As1 B1 O3 [R3] by r²SCAN+rVV10 -> shear modulus 20 GPa, Young's modulus 51 GPa